Computed values

Calculations on Na3Mn2CrTe6 (space group C2/m) with r2SCAN+rVV10 yield a magnetisation μ0M of 0.40 T and an electron spin polarisation at εF of 97 %.
Calculations on AgBaTeF (space group P4/nmm) (temperature: 300) with Boltzmann equation in the hybrid HSE06 yield an average phonon linewidth as a percentage of frequency at 300 K from a BTE calculation at the HSE06 level of 8.80 %.
With r2SCAN+rVV10, we obtain for Al2AgNaO4 (space group P21) a compression modulus of 105 GPa.
With r2SCAN, we obtain for a (110)-oriented surface of Rh4Sc5Si10 (space group P4/mbm) (terminated by half a plane of Sc, with 2 Si beneath) a surface energy σ of 1.5 J/m^2.
Calculations on IrAg24P7Te32 (space group P1) with HSE06 yield a calculated bandgap energy of 0.6 eV.
With r2SCAN+rVV10 shifted to the HSE06 gap, we obtain for Pb2PdBr6 (space group P21/c) a zero-frequency electronic refractive index of 2.39, an ion-clamped dielectric constant of 5.70, a refractive index at a wavelength of 589 nm of 2.65, an optical birefringence (λ → ∞) of 0.068, a birefringence at 589 nm of 0.212 and a direct absorption onset at α = 1 μm⁻¹ of 2.52 eV.
With r2SCAN+rVV10, we obtain for Pt2PdBa6 (space group P-31m) a net magnetic moment of the monolayer of 0.86 μB per formula unit, an overall nucleus-to-nucleus thickness of the 2D sheet of 3.30 Å, a strain ε of the layer when freed from the bulk of 0.6 %, a basal spacing of the crystal of 7.51 Å and a min. interlayer contact length of 4.85 Å.
Calculations on Ga2Ru3Zr (space group P-3m1) with r2SCAN yield a cell volume per atom of 15 Å³/atom.
With r2SCAN+rVV10, we obtain for zinc-blende SnGe a net magnetic moment μ of 0.0 Bohr magnetons per atom.
Calculations on AgSr6Ba3 (space group P21/m) with r2SCAN yield a number of interstitial electrons per formula unit of 0.11.
With r2SCAN+U, we obtain for Na3TiF6 (space group P21/c) a distance to the convex hull of 0.0 meV atom⁻¹ and a density of 3.04 g/cm³.
Calculations on a (001)-oriented surface of Ag2RaSiSe4 (space group I222) (film 4.2 angstroms in thickness) with HSE06 yield a surface energy σ of 0.3 J/m^2.
Calculations on Mo3Ti (space group Fm-3m) (pressurized to 5 GPa) with SevenNet-0 (machine-learned potential) yield a Voigt–Reuss–Hill shear modulus of 32.76 GPa, a Hill-averaged Young's modulus of 94.08 GPa, a C11 of 304.6 GPa, a C12 of 214.7 GPa, a C44 of 26.45 GPa and a Voigt-Reuss-Hill Poisson ratio ν_VRH of 0.436.
Calculations on conduction-band electrons in Ti2CaO5 (space group Pbam) with HSE06 + SOC yield a Seebeck coefficient α for a doping density of 1e+18/cm³ at 300 K of -653 uV/K, a Seebeck coefficient α for a doping density of 1e+19/cm³ at 300 K of -456 uV/K, a Seebeck coefficient α for a doping density of 1e+20/cm³ at 300 K of -268 uV/K and a Seebeck coefficient α for a doping density of 1e+21/cm³ at 300 K of -114 uV/K.
Calculations on Ga3Al4Sb7 (space group I-4m2) with LDA yield a hole effective mass mh* harmonically averaged over directions of 0.098 m₀.
Calculations on BaSrBe2Cl8 (space group R-3) with r2SCAN+rVV10 yield a m* of holes parallel to the (001) plane of 5.3 m₀ and a hole effective mass along the c axis of 7.0 m₀.
Calculations on KSeO2Cl (space group P21/m) with r2SCAN yield an electron density-of-states effective mass of 2.6 m₀, a Nc at 300 K of 1e+20 cm⁻³, an energy separation to the next conduction band of 0.01 eV, a valence-band hole effective mass of 1.0 m₀, a m*_DOS,h of 3.9 m₀ and a VB effective density of states at 300 K of 2e+20 cm⁻³.
Calculations on C16H14Cl2Cu2N2O2 (space group P21/c) with r2SCAN+rVV10 yield a VB effective density of states at 300 K of 1.6e+21 cm⁻³ and a valence-band separation Ev1 − Ev2 of 0.00 eV.
Calculations on double perovskite MoMgBa2O6 with r2SCAN+U yield a net magnetic moment μ of 0.0 Bohr magnetons per atom.
With PBEsol, we obtain for Mg5TiZr4 (space group P4/mmm) (+2% biaxial strain in (001), no Poisson relaxation) a density of states within about 0.2 eV of the Fermi energy of 0.723 states/eV per atom, an elastic strain energy of 7.522 meV atom⁻¹ and a mean in-plane stress (negative in compression) of 2.834 GPa.
Calculations on MgP2 (space group Cmce) (at 300 K) with r2SCAN yield an intragranular κ_lat along the a axis (grain size 100 nm) of 2.9 W/m-K, a b-axis κph within one 100 nm crystallite of 2.2 W/m-K and a single-grain lattice thermal conductivity κl (c axis, 100 nm grain) of 2.6 W/m-K.
With PBEsol, we obtain for CuMnSrP2 (space group I-4m2) (remark: not the ground state) a compression modulus of 63 GPa.
Calculations on mitrofanovite Pt3Te4 (at 300 kelvin) with r2SCAN+rVV10 yield an ω at 50% κph accumulation of 50 cm-1 and an ω at 90% κph accumulation of 89 cm-1.
Calculations on NiBaF5 (space group P212121) with r2SCAN+U yield a mean onsite force constant of the barium atoms of 90 N/m, a mean onsite force constant of the nickel atoms of 504 N/m and a mean onsite force constant of the fluorine atoms of 121 N/m.